Computed values

rutile GeO2 (P42/mnm) / r2SCAN / m*<sub>e</sub> along the lightest axis: 0.23 m0 / effective electron mass m<sub>n</sub>* in the direction of largest mass: 0.30 m0 / electron DOS mass: 0.27 m0 / interband spacing to the next-higher band at the electron band edge: 4.17 eV / smallest vertical gap to the next band up among states near the conduction band edge: 4.07 eV / lowest hole effective mass in any crystal direction: 1.23 m0